a-HfO2, substitutional C impurity at the O site, mean across sites | HSE06 (remark: this method failed its lab check; a learned potential made the glass; often metastable) | E(+/−) - E_VBM: 3.26 eV | E_CBM - E(+/−): 2.36 eV